{"compound": "RhPt2Ga2", "space_group": "P-3m1", "method": "PET-OMat-S (machine-learned potential)", "unit cell volume [Å³]": 79.69, "number of atoms in the cell": 5, "volume per atom [Å³]": 15.94}
{"compound": "Ti2PdSi2", "space_group": "P4/mbm", "method": "DFT (LDA)", "cell volume [Å³]": 142.0, "number of formula units Z": 2}
{"compound": "AuSn8Sb", "space_group": "C222", "method": "DFT-PBE", "unit cell volume (20 atoms) [Å³]": 575.5}
{"compound": "HfTa2Ir3Ge3", "space_group": "Imm2", "method": "DFT-PBE", "unit cell volume [Å³]": 335.2, "number of atoms in the cell": 18}
{"compound": "ZrMoSe3Te", "space_group": "P3m1", "method": "rev-vdW-DF2", "unit cell volume [Å³]": 141.3, "number of atoms in the cell": 6}
{"compound": "Y5Sc3C2N2S4", "space_group": "Cm", "method": "DFT-HSE06", "volume of the conventional unit cell (32 atoms) [Å³]": 540.4}
{"compound": "Zr2SiGeO8", "space_group": "I-4m2", "method": "r²SCAN+D3(BJ)-ATM", "conventional cell volume [Å³]": 271.6, "number of formula units Z": 2}
{"compound": "Bi2ScAlO6", "space_group": "R3", "method": "WC", "cell volume V (hexagonal axes, 30 atoms) [Å³]": 367.9}
{"compound": "Y3Fe2Ga9", "space_group": "C2/m", "method": "DFT-PBE", "cell volume (Z = 2) [Å³]": 495.3}
{"compound": "TiNb2C3", "space_group": "P-3m1", "method": "DFT-r2SCAN", "volume of the unit cell [Å³]": 65.40, "number of formula units Z": 1}
{"compound": "BaSm2O4", "space_group": "Pnma", "method": "DFT-r2SCAN", "volume of the unit cell (Z = 4) [Å³]": 463.7, "volume per atom [Å³]": 16.56}
{"compound": "CuAu-ordered CuInS2", "space_group": "P-4m2", "method": "r²SCAN+rVV10", "unit-cell volume (4 atoms) [Å³]": 83.80}
{"compound": "GeSiC2", "space_group": "P3m1", "method": "DFT-r2SCAN", "cell volume V [Å³]": 89.57, "number of formula units Z": 2}
{"compound": "antiperovskite Mg3NAs", "space_group": "Pm-3m", "method": "DFT-PBEsol", "conventional cell volume (Z = 1) [Å³]": 74.33, "volume per atom [Å³]": 14.87}
{"compound": "YFeCo3B", "space_group": "P6/mmm", "method": "DFT-r2SCAN", "cell volume [Å³]": 151.0, "number of atoms in the cell": 12, "volume per atom [Å³]": 12.58}
{"compound": "TaNi3", "space_group": "Fm-3m", "method": "DFT-r2SCAN", "cell volume (Z = 4) [Å³]": 195.5, "volume per atom [Å³]": 12.22}
{"compound": "AlB2-type TbB2", "method": "PET-OMat (a learned potential that was trained on PBE), at its own relaxed structure and not DFT's", "unit cell volume [Å³]": 36.87, "number of formula units Z": 1}
{"compound": "PtZn2Ge", "space_group": "P6_3/mmc", "method": "PET-OMat-S (machine-learned potential)", "unit cell volume [Å³]": 132.0, "number of atoms in the cell": 8}
{"compound": "ZrPdAg", "space_group": "P6_3/mmc", "method": "DFT-r2SCAN", "unit cell volume (6 atoms) [Å³]": 108.5}
{"compound": "ZnAl2GeN4", "space_group": "I-42m", "method": "DFT-r2SCAN", "conventional cell volume [Å³]": 174.2, "number of formula units Z": 2, "volume per atom [Å³]": 10.89}
{"compound": "MoN", "space_group": "I4/mmm", "method": "DFT-PBEsol", "conventional cell volume (8 atoms) [Å³]": 91.07}
{"compound": "SrZnOS", "space_group": "P6_3mc", "method": "DFT-r2SCAN", "cell volume (8 atoms) [Å³]": 153.4, "volume per atom [Å³]": 19.17}
{"compound": "Hg4SnS5", "space_group": "R-3m", "method": "vdW-DF-C09", "volume of the conventional unit cell (hexagonal axes, 30 atoms) [Å³]": 634.2, "volume per atom [Å³]": 21.14}
{"compound": "VOF", "space_group": "Pmn2_1", "method": "r²SCAN+U", "conventional cell volume (Z = 6) [Å³]": 198.0}
{"compound": "K3B6O10Cl", "space_group": "R3m", "method": "rev-vdW-DF2", "unit-cell volume (hexagonal axes, Z = 3) [Å³]": 782.4}
{"compound": "Li2IrBr6", "space_group": "P-31m", "method": "vdW-DF2", "unit cell volume (9 atoms) [Å³]": 243.4}
{"compound": "In4Te2SeS", "space_group": "Cm", "method": "rev-vdW-DF2", "cell volume V [Å³]": 514.7, "number of formula units Z": 2}
{"compound": "BaRuN3", "space_group": "Pmc2_1", "method": "vdW-DF-cx", "conventional cell volume [Å³]": 174.6, "number of atoms in the cell": 10}
{"compound": "CuTaS3", "space_group": "Pnma", "method": "DFT-PBEsol", "cell volume V (Z = 4) [Å³]": 380.3}
{"compound": "NaSH·H2O", "space_group": "Cc", "method": "DFT-r2SCAN", "unit cell volume [Å³]": 354.5, "number of formula units Z": 4}
{"compound": "half-Heusler LuPdBi", "method": "DFT-r2SCAN", "unit cell volume (12 atoms) [Å³]": 288.2}
{"compound": "InGaAl4N6", "space_group": "P3m1", "method": "DFT-PBEsol", "unit cell volume [Å³]": 136.8, "number of formula units Z": 1, "volume per atom [Å³]": 11.40}